{"compound": "rock-salt ScBi", "space_group": "Fm-3m", "method": "r2SCAN+rVV10", "density [g/cm³]": 7.88, "cohesive energy per atom [eV atom⁻¹]": 4.24, "N(E_F) [per eV per atom]": 0.16}
{"compound": "K2NiF4-type Ba2SnO4", "method": "PBEsol", "remark": "without LO-TO splitting", "ω_max(Γ) [1/cm]": 605}
{"compound": "YCuZnP2", "space_group": "P3m1", "method": "r2SCAN", "remark": "without LO-TO splitting", "ω_max(Γ) [1/cm]": 340}
{"compound": "AuGa2 intermetallic", "space_group": "Fm-3m", "system": "-2.4% [001] uniaxial strain", "method": "r2SCAN", "minimum optical phonon frequency ω_min at the Γ point (imaginary modes negative) [1/cm]": 134.3}